We ran r2SCAN meta-GGA on Rb2PbCuF6 (space group I4/m) and found that its average volume per atom is 17.2 Å³/atom.
We ran r²SCAN + spin-orbit coupling on electrons as charge carriers in tungsten telluride (WTe2) (space group Pmn2_1) (remark: The undoped crystal's own electrons and holes change the coefficient by 10 μV/K or more up to 10²⁰ per cm³ at 300 K, up to 10²⁰ at 600 K and up to 10²¹ at 900 K, and the second set's often at heavier doping and lower temperature too. Those values hang on the overlap, and on giving electrons and holes the same relaxation time. r2SCAN can close a real gap. HSE06 gives these bands no gap) and found that its Seebeck coefficient α for a doping density of 1e+18/cm³ at 600 K is -33 uV/K, its Seebeck coefficient α for a doping density of 1e+19/cm³ at 600 K is -36 uV/K, its Seebeck coefficient α for a doping density of 1e+20/cm³ at 600 K is -56 uV/K and its Seebeck coefficient α for a doping density of 1e+21/cm³ at 600 K is -55 uV/K.
When MnBiCa2Te4 (space group Imma) is calculated with r2SCAN meta-GGA, the formation energy per atom is -1.05 eV atom⁻¹.
We ran DFT-LDA on Ni3Li7 (space group C2/m) (with the lattice vectors of Pd7Ni3) and found that its electronic density of states near the Fermi level (within about 0.2 eV) is 0.501 states/eV per atom.
We ran r2SCAN meta-GGA on RuFeMg2P2 (space group Ibam) and found that its Drude plasma frequency is 2.24 eV, its rms electron group velocity at EF is 2.40 ×10⁵ m/s, its interconnect figure of merit ρλ is 26.0 ×10⁻¹⁶ Ω m², its min. plasma freq. is 1.29 eV, its largest principal plasma frequency is 2.79 eV and its product of resistivity and electron mean free path along the most favourable axis is 18.1 ×10⁻¹⁶ Ω m².
We ran GGA-PBEsol on GaAl2Fe9 (space group C2/c) and found that its magnetization M is 1.46 Bohr magnetons per atom.
We ran MS-PBEl on BiBaPO6 (space group P312) and found that its CBM effective mass is 0.50 m0.
We ran GGA-PBEsol on ilmenite-type zinc metastannate (uniaxial strain ∥ [0001]: -3%) and found that its CBM effective mass is 0.19 m0.
We ran r2SCAN meta-GGA on CuPt2B2 (space group I4/mmm) and found that its electronic density of states at the Fermi level N(EF) is 0.18 per eV per atom.
We ran r²SCAN+rVV10 on MnYRbSe3 (space group Cmcm) and found that its electric field gradient Vzz at Rb is 1.45 ×10²¹ V/m², its quadrupole asymmetry parameter for rubidium is 0.36, its absolute value of eQV_zz/h at the rubidium nucleus is 4.67 MHz, its highest-frequency Rb NQR line is 2.38 MHz, its electric field gradient Vzz at Y is 3.51 ×10²¹ V/m² and its quadrupole asymmetry parameter for yttrium is 0.38.
We ran r²SCAN+U on CsCoCrF6 (space group C2/m) and found that its ΔE_hull is 0.0 meV atom⁻¹ and its D_calc is 4.25 g/cm^3.
When MgVO5As (space group P2_12_12_1) is calculated with r²SCAN shifted to the HSE06 gap, the direct absorption onset at α = 1 μm⁻¹ is 3.14 eV, the calculated energy difference ΔE (absorption onset minus band gap) is 0.03 eV, the direct absorption onset at α = 10 μm⁻¹ is 5.87 eV, the α_dir(589 nm) is 0.00 per μm and the theoretical maximum power conversion efficiency of a 0.5 μm thick solar cell from direct absorption is 1.8 %.